Simulation summary

formula & space group & case & expt. & theory & remark & result \\
\hline
C$_{4}$Si$_{3}$Ti & Amm2 & biaxial ε$_{∥}$ = -1%, (001) plane & - & DFT-PBEsol & - & lowest q = 0 optical phonon frequency ν$_{opt}$ (minus sign if imaginary) 178.8 cm⁻¹; mean phonon thermal conductivity κ$_{ph}$ at a temperature of 300 K 124.5 W/m·K; average lattice thermal conductivity of the isotopically pure crystal at 300 K 138.2 W/m·K \\
Ba$_{3}$Sr$_{6}$Zn & P$\bar{3}$m1 & - & - & DFT-r2SCAN & - & electron occupation of the 5p subshell per barium atom 6.0; occupied Ba 5p band center relative to the Fermi level -14.66 eV; electron occupation of the 3d subshell per zinc atom 10; occupied Zn 3d band center relative to the Fermi level -7.38 eV \\
TiS3 & Cmcm & holes & - & r2SCAN with spin–orbit coupling & The undoped crystal's own electrons and holes change the coefficient by 10 μV/K or more up to 10¹⁹ per cm³ at 600 K and up to 10¹⁹ at 900 K, and the second set's often at heavier doping and lower temperature too. Those values hang on the gap, and on giving electrons and holes the same relaxation time. r2SCAN usually makes a gap too narrow. HSE06 gives these bands a gap of 1.00 eV & 600 K Seebeck coefficient when doped to 1e+18 carriers per cubic centimeter 175 μV/K; 600 K Seebeck coefficient when doped to 1e+19 carriers per cubic centimeter 357 μV/K; 600 K Seebeck coefficient when doped to 1e+20 carriers per cubic centimeter 193 μV/K; 600 K Seebeck coefficient when doped to 1e+21 carriers per cubic centimeter 90 μV/K \\
LaAl3(BO3)4 & R32 & - & - & DFT-r2SCAN & signs depend on the cell's orientation & second harmonic generation (SHG) coefficient d$_{11}$ 1.68 pm/V \\
Bi$_{2}$Ca$_{3}$PdSn$_{3}$ & P$\bar{6}$2m & - & - & r2SCAN+rVV10 & elastically unstable & calculated density 6.73 g cm⁻³ \\
AgAlTi$_{2}$ & P4/mmm & - & - & DFT-r2SCAN & - & real part of the dielectric constant at a wavelength of 633 nm 0.16; Im(ε) at 633 nm 16 \\
ordered GaSb$_{0.75}$As$_{0.25}$ & P$\bar{4}$3m & self-trapped hole polaron & - & r2SCAN+rVV10 & no self-trapped carrier was found & self-trapping energy E$_{ST}$ 0.00 eV \\
CoSSb & P2$_{1}$3 & - & density = 7.08 g/cm³ (ullmannite type, high-pressure modification, 298 K, X-ray density) & DFT-r2SCAN & - & modulus of rigidity 93.0 GPa; tensile modulus 221 GPa; Poisson's ratio ν 0.19; calculated density 7.12 g cm⁻³; K 119 GPa; universal anisotropy index A^U 0.12 \\
GaIr$_{5}$V$_{4}$ & P4/mmm & - & - & DFT-r2SCAN & - & mean Bader charge on vanadium atoms 1.23 e; mean Bader charge on iridium atoms -1.13 e; mean Bader charge on gallium atoms 0.74 e \\
CaSnZn & P6$_{3}$/mmc & - & - & DFT-HSE06 & - & calculated fundamental gap including spin–orbit effects 0.00 eV \\
V4WMn5 & P4/mmm & - & - & DFT-r2SCAN & - & modulus of rigidity 79.8 GPa; tensile modulus 191 GPa; Poisson's ratio ν 0.20; calculated density 8.30 g cm⁻³; K 104 GPa; universal anisotropy index A^U 0.09 \\
orthorhombic PSi & Cmc2$_{1}$ & point defect V$_\text{Si}$, 4a (0, 0.2, 0.44) & - & r2SCAN+rVV10 with HSE06 band edges & further charges may be stable & 0–0 transition energy for hole capture starting from charge state -1 1.29 eV; reorganisation energy λ for hole capture by a centre of charge -1 0.21 eV; mean phonon energy E$_{ph}$ for capture of a hole by the -1 charge state 37 meV; lower-bound Huang-Rhys factor for capture of a hole by the defect with charge -1 5.7; classical hole capture barrier from the configuration coordinate diagram (initial charge -1) 1.34 eV; peak emission energy E$_{em}$ for hole capture at charge -1 (if radiative) 1.07 eV \\
HfZrIr3Ni3 & Pmmm & 2 + 2 superlattice & - & MACE-MPA-0 (machine-learned potential) & - & mean atomic volume 14.6 Å³/atom \\
Ag$_{2}$Al$_{2}$SSe$_{3}$(100) & C2 & 10.8 Å thick film & - & rVV10 & doubtful: it includes the strain energy of another functional's geometry & specific surface energy 0.85 J/m^2 \\
MoSe$_{4}$V & Pmma & neutral point defect Se$_\text{V}$, supercell of 24 atoms & - & rVV10 & - & mean radial displacement of the defect's first coordination shell (positive outward) 0.173 Å; maximum atomic displacement in the host lattice 0.233 Å \\
STa & P$\bar{6}$m2 & - & - & DFT-PBEsol & - & density of states N(E) averaged over approximately E$_{F}$ ± 0.2 eV 0.594 states/eV per atom; ⟨v$_{F}$⟩ 6.543 10⁵ m/s; G$_{VRH}$ 101.3 GPa; Young's modulus E in the Hill approximation 263.0 GPa; C$_{11}$ 315.5 GPa; C$_{12}$ 142.9 GPa \\